Simulation summary

With r²SCAN, we obtain for CdPrAsO (space group P4/nmm) a field gradient Vzz (O) of -0.112 ×10²¹ V/m², a field gradient's asymmetry (O) of 0.00, a quadrupole coupling size (O) of 0.069 MHz and a highest NQR line (O) of 0.021 MHz.
With HSE06, we obtain for the (110) surface plane of Ba₉La₂S₁₂ (barium lanthanum sulfide) (space group C2/m) (S-terminated, with Ba, S, Ba, S and Ba beneath, from the bulk band edges) a surface ionization energy of 5.20 eV.
Calculations on Sn₂SbTe₄ (space group Cmmm) with r²SCAN+rVV10 yield a colour CIELAB (L*) of 82, a colour CIELAB (a*) of 1, a colour CIELAB (b*) of -4 and a colour CIELAB (C*) of 4.
Calculations on Pd2AuIn (space group P4/mmm) with r²SCAN yield a nearest neighbours (Pd–Au) of 2.84 Å and a nearest neighbours (Pd–In) of 2.84 Å.
With AM05, we obtain for Ba3GaO5 (space group I4/mcm) (remark: doubtful: it includes the strain energy of another functional's geometry) an energy of formation of -2.41 eV per atom.
Calculations on MnPd₃Cu₃ intermetallic (space group P6₃/m) with r²SCAN yield a states at the Fermi level per eV per atom of its element (Mn 3d) of 0.22, a states at the Fermi level per eV per atom of its element (Pd 4d) of 0.22 and a states at the Fermi level per eV per atom of its element (Cu 3d) of 0.088.
Calculations on a GaP/Zn₀.₈₁₂₅Hg₀.₁₈₇₅S heterostructure, pseudomorphic on GaP(110) with HSE06 + SOC yield a hole barrier from the first layer into the second of 0.751 eV, a calculated first layer's gap of 2.22 eV and a calculated second layer's gap of 2.55 eV.
Calculations on TlCsGeO₂Se (space group P-1) with r²SCAN+rVV10 yield a nearest neighbours (Ge–O) of 1.72 Å, a nearest neighbours (Ge–Se) of 2.29 Å, a nearest neighbours (Tl–O) of 2.48 Å and a nearest neighbours (Cs–O) of 3.07 Å.
With PBEsol+DMFT, we obtain for Sr₂CaRuO₆ (strontium calcium ruthenium oxide) (space group I4/m) a largest lasting moment of a d shell in the paramagnet of 1.439 μB and a largest instantaneous moment of a d shell of 2.095 μB.
Calculations on RhLa₆P₂S₃ (space group C2/m) with r²SCAN+rVV10 yield an electrons per atom (filled shells, La 5d) of 2.0, an electrons per atom (filled shells, La 4f) of 0.2, a band centre from the Fermi level (filled shells, La 4f) of -2.42 eV, an electrons per atom (filled shells, Rh 4d) of 8.4, a band centre from the Fermi level (filled shells, Rh 4d) of -2.46 eV and an electrons per atom (filled shells, P 3p) of 3.8.
With PBEsol, we obtain for TiPd₇ intermetallic (space group Fm-3m) a lowest optical phonon at the zone centre (negative if imaginary) of 41.68 cm⁻¹, an electron-phonon coupling constant λ of 0.288 and an electrons' mean free path at 300 K of 6.333 nm.
Calculations on FrCuPuSe3 (space group Cmcm) with r²SCAN+rVV10 yield a largest spin moment within a sphere of 4.28 μB and a best other order less best altermagnet of -28 meV per magnetic atom.
With r²SCAN, we obtain for Ag6PtF12 (space group R-3) an electrons per atom (filled shells, Ag 4d) of 9.7, a band centre from the Fermi level (filled shells, Ag 4d) of -1.73 eV, an electrons per atom (filled shells, Pt 5d) of 7.4, a band centre from the Fermi level (filled shells, Pt 5d) of -4.35 eV, an electrons per atom (filled shells, F 2p) of 5.6 and a band centre from the Fermi level (filled shells, F 2p) of -4.46 eV.
With r²SCAN, we obtain for the (10-13) surface plane of ZrCuGa intermetallic (space group P6₃/mmc) a surface energy of 1.72 J/m².
With HSE06, we obtain for Si-site Y (Y_{Si}) in β-SiC an emission width at 300 K (electron capture at charge 0) of 0.51 eV.
With r²SCAN, we obtain for LaYBiO₂ (lanthanum yttrium bismuth oxide) (space group I4mm) a plasma frequency of 4.44 eV, a rms Fermi velocity of 11.0 ×10⁵ m/s, a resistivity times mean free path of 27.4 ×10⁻¹⁶ Ω m², a lowest plasma frequency of 0.22 eV, a highest plasma frequency of 5.44 eV and a resistivity times mean free path along best axis of 18.3 ×10⁻¹⁶ Ω m².